Calculated properties

Q: What does PET-OMAD-S+D3(BJ) (machine-learned potential) give for HfSSe (space group P3m1)?
A: The unit cell volume (Z = 1) is 64.13 Å³.

Q: What does DFT-PBEsol give for MgHfN2 (magnesium hafnium nitride) (space group Pnma, #62)?
A: The unit cell volume (16 atoms) is 205.5 Å³.